ScIrAl (100) surface [Pnma] by r2SCAN meta-GGA => E_surf 1.67 J/m2
Ba3TiO5 (111) surface [P4/ncc] by r2SCAN meta-GGA (remark: perhaps lowered by a distortion) => E_surf 0.77 J/m2
Li3Mn4As4 (001) surface [P-42m] by r2SCAN meta-GGA => E_surf 0.38 J/m2
BeV2O6 (101) surface [P2] by r2SCAN meta-GGA => E_surf 0.67 J/m2
ordered BeCd0.875Zn0.125Sn2P4 (110) surface [P-4] by r2SCAN meta-GGA => E_surf 0.82 J/m2
Pt2TiO6 (310) surface [Pnn2] by r2SCAN meta-GGA => E_surf 1.41 J/m2
HfSeS (001) surface [P21/m] by r2SCAN+rVV10 => E_surf 0.15 J/m2
germanium (Ge) [P43212], (102) slab by r2SCAN meta-GGA (remark: may be polar) => E_surf 0.90 J/m2 [measured: Ge (Fd-3m): surface energy 1.06 J/m² ({111} implied)]
UCo (110) surface [I213], no spin by r2SCAN meta-GGA => E_surf 2.02 J/m2
ordered AgGa0.5Al0.5O2 (001) surface [P2/c] by r2SCAN meta-GGA => E_surf 0.90 J/m2
InAuAs2 (010) surface [C2/m], 7.4 Å film by DFT (PBEsol) => E_surf 0.70 J/m2
Ge2As2Te5 (0001) surface [P-3m1] by r2SCAN+D4 => E_surf 0.13 J/m2
C12H12HoNaO12 (110) surface [C2221], terminated by 2 H (out of H2O), with O (out of H2O) and H beneath by r2SCAN+rVV10 => E_surf 0.29 J/m2
RhIn2 [Fm-3m], (111) surface, 14.5 Å film by r2SCAN meta-GGA => E_surf 0.93 J/m2
LiGeSbTe3 [P3m1], (0001) surface by r2SCAN+rVV10 => E_surf 0.40 J/m2
K2Zn3Se4 [Ibam], (123) surface by r2SCAN+rVV10 => E_surf 0.41 J/m2
copper aluminum telluride (CuAlTe2) [P-4m2], (113) slab by r2SCAN meta-GGA => E_surf 0.44 J/m2
LaRuPdSi2 (100) surface [I-4m2], 12.3 Å film by r2SCAN+SOC (remark: doubtful: it includes the strain energy of another functional's geometry) => E_surf 1.60 J/m2
Hf2NbTe2 (001) surface [I4/mmm] by r2SCAN+rVV10 => E_surf 0.24 J/m2
ordered RhCd0.125Zn0.875Sb (112) surface [Immm] by r2SCAN+rVV10 => E_surf 1.17 J/m2
AgAl [P63/m], (0001) surface, 9.4 Å film by DFT (PBEsol) => E_surf 0.85 J/m2
Ba6Mg2In [Fmmm], (100) surface, 12.1 Å film by vdW-DF (remark: doubtful: it includes the strain energy of another functional's geometry) => E_surf 0.52 J/m2
ScZrRuCo (110) surface [P4mm], 4.5 Å film by MACE-MPA-0 (machine-learned potential) => E_surf 1.62 J/m2
CuInP4 (131) surface [F222] by r2SCAN meta-GGA (remark: may be polar) => E_surf 0.77 J/m2
YRhSi2 [Cmcm], (101) surface by r2SCAN+rVV10 => E_surf 1.67 J/m2
Cs3RbPtTe (101) surface [Pmn21] by r2SCAN+rVV10 => E_surf 0.30 J/m2
Sb4As2Se3 (10-1) surface [C2/m], terminated by half a layer of Se, with Se and Sb beneath by r2SCAN+rVV10 => E_surf 0.22 J/m2
PrIO5 [C2/c], (111) surface by r2SCAN meta-GGA => E_surf 0.92 J/m2
BaAgSF (102) surface [P4/nmm] by r2SCAN+rVV10 => E_surf 0.62 J/m2
RhNiAl2 [Fm-3m], (110) surface, 4.1 Å film by r2SCAN meta-GGA => E_surf 1.84 J/m2
divanadium phosphide (V2P) [Amm2], (111) slab by r2SCAN meta-GGA => E_surf 2.18 J/m2
MnSe2O5 (11-1) surface [C2/c], O-terminated, with Se beneath by r2SCAN+U => E_surf 0.21 J/m2